First-principles data

Sr₂AgZn₃Sn₄ [#115]; r2SCAN; Fermi-level density of states g(E_F) in the presence of SOC: 0.30 per eV per atom
LaRuSbO [P4/nmm]; r2SCAN; 5s-projected electron count per Sb site in the occupied bands: 1.5; barycentre of the filled part of the Sb 5s band referenced to the Fermi energy: -9.82 eV; 5p-projected electron count per Sb site in the occupied bands: 3.3; barycentre of the filled part of the Sb 5p band referenced to the Fermi energy: -3.29 eV; 2p-projected electron count per O site in the occupied bands: 4.7; barycentre of the filled part of the O 2p band referenced to the Fermi energy: -4.17 eV
Hf₂TiGeO₈ [#3], neutral Hf-site vacancy (site 2 of 2), 36 atoms per supercell; PBEsol (remark: doubtful: two programs disagree under PBEsol); total magnetic moment per cell: 2 μ_B
RuAgP [P4/nmm]; r2SCAN; maximum ρλ over the transport axes: 51.3 ×10⁻¹⁶ Ω m²
NaBaFe2F9 [P21/c]; r2SCAN+U; hole effective mass at 9° from the a axis: 6.0 m0; hole effective mass at 9° from the c* axis: 33 m0
Fe5Co3 [I4/mmm]; r2SCAN; real part of the dielectric function at 633 nm: -0.53; imaginary part of the dielectric function at 633 nm: 20
Si₂SeS₃(2 0 1̄) [#8], S-terminated, with S and 2 Si beneath, from the bulk band edges; r2SCAN+rVV10; surface electron affinity (EA): 3.57 eV
3R-moly disulfide, holes; PBEsol on HSE06 bands (remark: The mobility isn't shown to be converged with the carriers' mesh of wavevectors); effective DOS at room temperature: 1.5 ×10¹⁹ per cm³; S (model, 1e18 cm⁻³, 300 K): 410 μV K⁻¹; calculated maximum power factor S²σ at room temperature: 25 μW/(cm K²); optical dielectric constant: 10.8; low-frequency dielectric constant ε(0): 11.0
LaAg6Si2 [P4/mmm]; r2SCAN; L*: 80; a* (CIELAB colour): -3; b* value: 3; C*: 4
Zr3TaN2 [Cmcm]; r2SCAN; a: 7.681 Å; unit-cell parameter b: 7.393 Å; c-axis length: 6.488 Å; theoretical density: 8.702 g/cm³; mean nearest-neighbour (NN) spacing: 2.200 Å; minimum atomic pair distance r_min: 2.135 Å
UNi4In [F-43m]; PET-OMat-S (machine-learned potential); volume per atom: 14.4 Å³ per atom
Mo3GaC2 [P-6m2]; r2SCAN; volume per atom: 12.2 Å³ per atom
Zr₂Ir [#62]; r2SCAN; average interband dielectric loss factor ε″ over the 800–2500 nm band: 32
K₅H₃F₂ [#12]; PBEsol; m_e*: 0.99 m0
Sr₃NiRhO₆ [#167], neutral Ni-site vacancy, Ni-rich growth conditions; r2SCAN+U; energy of formation with atoms fixed at their unrelaxed positions: 3.44 eV; change in total magnetic moment: -4 μ_B
ScGaO₃ [#185]; r2SCAN; rms displacement of Sc along c at 298 K: 0.069 Å; root-mean-square displacement of scandium perpendicular to the c axis at 298 K: 0.060 Å; rms displacement of Ga along c at 298 K: 0.055 Å; root-mean-square displacement of gallium perpendicular to the c axis at 298 K: 0.060 Å; rms displacement of O along c at 298 K: 0.067 Å; root-mean-square displacement of oxygen perpendicular to the c axis at 298 K: 0.069 Å
LiCaNpN₃ [#11]; HSE06; calculated band gap: 2.44 eV
Ag₁₆In₁₅AsSe₁₆S₁₆ [#5]; r2SCAN; theoretical density: 5.25 g/cm³; energy above the convex hull of competing phases: 18 meV atom⁻¹; cohesion energy: 3.21 eV atom⁻¹
Cs₄InBr₅ [#79]; r2SCAN+rVV10; energy separation ΔE to the next valence band: 1.32 eV
Mg₂CdZn₂Se₅ [#44], electrons; r2SCAN with spin–orbit coupling; maximum PF/τ at room temperature: 1.6 ×10¹⁰ W/(m K² s); maximum PF/τ at 600 K: 4.5 ×10¹⁰ W/(m K² s); maximum PF/τ at 900 K: 7.9 ×10¹⁰ W/(m K² s)
LiBC7 [Pnma]; r2SCAN; calculated smallest direct gap: 0.47 eV
Cs₂CuPu₃O₁₂ [#2]; r2SCAN+U; E_form: -2.20 eV atom⁻¹
Zr₈C₄N₃ [#12]; r2SCAN; closest Zr–C contact distance: 2.27 Å; closest Zr–N contact distance: 2.33 Å
Ti2Ni5Rh [Pbam]; r2SCAN; titanium 3d density of states at the Fermi energy per eV per titanium atom: 0.14; nickel 3d density of states at the Fermi energy per eV per nickel atom: 0.64; rhodium 4d density of states at the Fermi energy per eV per rhodium atom: 0.45